At the DFT-r2SCAN level, Hf2TiIn intermetallic (space group P4/mmm) shows a states at the Fermi level per eV per atom of its element (Hf 5d) of 0.79, a states at the Fermi level per eV per atom of its element (Ti 3d) of 0.82, a states at the Fermi level per eV per atom of its element (In 5s) of 0.008 and a states at the Fermi level per eV per atom of its element (In 5p) of 0.16.
At the DFT-r2SCAN level, sodium silver fluoride (NaAg2F4) (space group I4_1/amd) shows a states at the Fermi level per eV per atom of its element (Ag 4d) of 0.47 and a states at the Fermi level per eV per atom of its element (F 2p) of 0.13.
At the DFT-r2SCAN level, lanthanum iridium silicide (La2Ir5Si4) (space group Fmmm) shows a states at the Fermi level per eV per atom of its element (La 5d) of 0.62, a states at the Fermi level per eV per atom of its element (La 4f) of 0.092, a states at the Fermi level per eV per atom of its element (Ir 5d) of 0.31 and a states at the Fermi level per eV per atom of its element (Si 3p) of 0.30.
At the DFT-r2SCAN level, Y6Pd2Zn intermetallic (space group Immm) shows a states at the Fermi level per eV per atom of its element (Y 4d) of 1.09, a states at the Fermi level per eV per atom of its element (Pd 4d) of 0.12 and a states at the Fermi level per eV per atom of its element (Zn 3d) of 0.014.
According to DFT-r2SCAN, NiRh4Pt3 intermetallic (space group I4/mmm) has a states at the Fermi level per eV per atom of its element (Ni 3d) of 1.10, a states at the Fermi level per eV per atom of its element (Rh 4d) of 1.42 and a states at the Fermi level per eV per atom of its element (Pt 5d) of 0.87.
According to DFT-r2SCAN, Ba3Pt2Sn7 intermetallic (space group Cmmm) has a states at the Fermi level per eV per atom of its element (Ba 5d) of 0.46, a states at the Fermi level per eV per atom of its element (Pt 5d) of 0.30, a states at the Fermi level per eV per atom of its element (Sn 5s) of 0.070 and a states at the Fermi level per eV per atom of its element (Sn 5p) of 0.52.
At the DFT-r2SCAN level, Cu2TiAl intermetallic (space group Fm-3m) shows a states at the Fermi level per eV per atom of its element (Cu 3d) of 0.093, a states at the Fermi level per eV per atom of its element (Ti 3d) of 1.02 and a states at the Fermi level per eV per atom of its element (Al 3p) of 0.18.
According to DFT-r2SCAN, Pd2Au2In3 (space group Cmmm) has a states at the Fermi level per eV per atom of its element (Pd 4d) of 0.20, a states at the Fermi level per eV per atom of its element (Au 5d) of 0.090, a states at the Fermi level per eV per atom of its element (In 5s) of 0.12 and a states at the Fermi level per eV per atom of its element (In 5p) of 0.31.